When tetragonal CrRh₅Ir₂ (I4/mmm) is calculated with r2SCAN meta-GGA, the volume of the conventional unit cell (Z = 2) is 220.5 Å³.

When Heusler LiPd2Ge (Fm-3m) is calculated with rev-vdW-DF2, the volume of the conventional unit cell (16 atoms) is 226.0 Å³.